DFT results

| Compound | Space group | System | Method | Remark | Result |
|---|---|---|---|---|---|
| GaAl2As3 | Cc | Ga vacancy, in the growth that favours it most | r2SCAN with HSE06 band edges | - | E$_{form}$ at the VBM (q = +1) 2.66 eV; E$_{form}$ at the VBM (q = -1) 3.92 eV; E$_{form}$ at the VBM (q = -2) 4.68 eV; E$_{form}$ at the VBM (q = -3) 5.97 eV |
| Sr2ZrO4 | Pbam | Tb on Sr's site, in the growth that favours it most | r2SCAN with HSE06 band edges | further charges may be stable | E$_{form}$ at the VBM (q = +1) -4.02 eV; E$_{form}$ at the VBM (q = 0) 0.59 eV |
| marcasite-type RuP$_2$ | - | S-on-P substitution (SP), under the most favorable growth conditions for the defect | r2SCAN with HSE06 band edges | further charges may be stable | E$_{form}$ at the VBM (q = +1) -0.33 eV |
| Zn4P6ON12 | I-43m | Al on Zn's site, in equilibrium with the phases into which the crystal would decompose | r2SCAN with HSE06 band edges | - | E$_{form}$ at the VBM (q = +1) -0.94 eV; E$_{form}$ at the VBM (q = 0) 2.77 eV; E$_{form}$ at the VBM (q = -1) 6.51 eV |
| AgCuAl2Se4 | I-42m | Co on Cu's site, in the growth that favours it most | r2SCAN with HSE06 band edges | further charges may be stable | E$_{form}$ at the VBM (q = +1) -0.50 eV; E$_{form}$ at the VBM (q = 0) 0.46 eV |
| SrSi7N10 | Pc | interstitial Si, in the growth that favours it most | r2SCAN with HSE06 band edges | - | E$_{form}$ at the VBM (q = -2) 13.14 eV; E$_{form}$ at the VBM (q = -3) 18.77 eV; E$_{form}$ at the VBM (q = -4) 22.85 eV |
| Bi3Al5O12 | Ia-3d | interstitial O, in the growth that favours it most | r2SCAN with HSE06 band edges | - | E$_{form}$ at the VBM (q = 0) 3.08 eV; E$_{form}$ at the VBM (q = -2) 5.83 eV |
| AgCu2SbS4 | I-42m | holmium-on-silver substitution, Δμ at the growth limit of lowest defect ΔHf | r2SCAN with HSE06 band edges | further charges may be stable | E$_{form}$ at the VBM (q = +2) 1.42 eV; E$_{form}$ at the VBM (q = +1) 2.00 eV; E$_{form}$ at the VBM (q = 0) 2.51 eV |
| monoclinic RbTaO$_3$ | C2/m | vacancy on the O sublattice (VO), most favourable growth environment for this defect, position 4i, (x, y, z) = (0.12, 0, 0.45) | r2SCAN with HSE06 band edges | - | E$_{form}$ at the VBM (q = +2) -6.24 eV; E$_{form}$ at the VBM (q = +1) -2.51 eV; E$_{form}$ at the VBM (q = 0) 1.55 eV |
| Mg4Se3S | Pmn21 | N on Se's site, site 4b at 0.25 0.33 0.12, in the growth that favours it most | r2SCAN+rVV10 with HSE06 band edges | - | E$_{form}$ at the VBM (q = 0) 2.60 eV; E$_{form}$ at the VBM (q = -1) 3.41 eV |
| Ba3MgTa2O9 | P-3m1 | Al on Mg's site, in the growth that favours it most | r2SCAN with HSE06 band edges | further charges may be stable | E$_{form}$ at the VBM (q = +1) -3.91 eV |
| K$_3$P$_6$N$_{11}$ | P4$_1$32 | vacancy on the N sublattice (VN), defect on 12d at 0.12, 0.2, 0.45, atomic chemical potentials from the phases the material would decompose to | r2SCAN with HSE06 band edges | further charges may be stable | E$_{form}$ at the VBM (q = +1) -0.40 eV; E$_{form}$ at the VBM (q = 0) 2.63 eV; E$_{form}$ at the VBM (q = -1) 6.12 eV; E$_{form}$ at the VBM (q = -2) 10.49 eV; E$_{form}$ at the VBM (q = -3) 14.94 eV |